Calculations on tungsten (110) (Im-3m) on a hexagonal Zr2N2S (0001) substrate with r2SCAN+rVV10 yield a minimum atom–atom distance between film and substrate of 2.04 Å and an interface dipole Δ of 0.84 eV.
Calculations on Fm-3m Ca(111) on P21212 Pd7Se4(010) with r2SCAN+rVV10 yield a minimum atom–atom distance between film and substrate of 2.61 Å and a work function of Ca minus that of Pd7Se4 of -1.63 eV.
Calculations on cubic radium (111) on a hexagonal indium nitride (0001)A substrate with r2SCAN+rVV10 yield a minimum atom–atom distance between film and substrate of 2.48 Å and an interface dipole Δ of -1.99 eV.
With r2SCAN+rVV10, we obtain for rhombohedral PdCoO2 (01-12) on a cubic potassium zinc fluoride (110) substrate a minimum atom–atom distance between film and substrate of 1.84 Å and an interface dipole Δ of 0.289 eV.
Calculations on cubic LaPd3 (100) on a trigonal tellurium (10-10) substrate with r2SCAN+rVV10 yield a minimum atom–atom distance between film and substrate of 2.57 Å and an interface dipole Δ of -1.61 eV.
Calculations on monoclinic magnesium tungstate (010) on a trigonal silica (10-11) substrate, fit 2 with r2SCAN+rVV10 yield a minimum atom–atom distance between film and substrate of 1.68 Å.
Calculations on cubic cobalt (111) on a rhombohedral Bi2Te2Se (0001) substrate with r2SCAN+rVV10 yield a minimum atom–atom distance between film and substrate of 2.65 Å.
Calculations on hexagonal tantalum disilicide (10-10) on an orthorhombic YGe3 (010) substrate with r2SCAN+rVV10 yield a minimum atom–atom distance between film and substrate of 2.41 Å.
With r2SCAN+rVV10, we obtain for trigonal Ti6O (10-10) on a cubic potassium sulfide (111) substrate, fit 2 a minimum atom–atom distance between film and substrate of 2.48 Å and an interface dipole Δ of 3.04 eV.
With r2SCAN+rVV10, we obtain for orthorhombic SrSn (010) on a cubic strontium oxide (100) substrate a minimum atom–atom distance between film and substrate of 2.56 Å and an interface dipole Δ of 1.23 eV.
Calculations on P-6m2 MoP(10-10) on Pmc21 ScAlN2(010) [wurtzite (10-10)], fit 2 with r2SCAN+rVV10 yield a minimum atom–atom distance between film and substrate of 1.80 Å and an interface dipole Δ of 4.01 eV.
Calculations on trigonal platinum diselenide (0001) on a tetragonal hafnium oxide (101) substrate with r2SCAN+rVV10 yield a minimum atom–atom distance between film and substrate of 2.99 Å and an interface dipole Δ of -0.44 eV.
Calculations on cubic ScPd3 (100) on a cubic zinc rhodium oxide (100) substrate with r2SCAN+rVV10 yield a minimum atom–atom distance between film and substrate of 1.96 Å and an interface dipole Δ of -0.79 eV.
With r2SCAN+rVV10, we obtain for tetragonal Gd2BiO2 (001) on a cubic lead sulfide (100) substrate a minimum atom–atom distance between film and substrate of 2.96 Å and an interface dipole Δ of 0.221 eV.
With r2SCAN+rVV10, we obtain for hexagonal chromium disilicide (10-10) on a monoclinic zirconium triselenide (001) substrate a minimum atom–atom distance between film and substrate of 2.36 Å.
With r2SCAN+rVV10, we obtain for orthorhombic ZnO2H2 (001) on a trigonal silica (01-11) substrate a minimum atom–atom distance between film and substrate of 1.64 Å.